Simulation summary

According to r2SCAN+rVV10, non-crystalline BSiOx (B:Si = 67:33) (remark: a learned potential made the glass) has a vibrational entropy at 300 K of 1.68 k_B per atom and a zero-point energy of 121 meV/atom.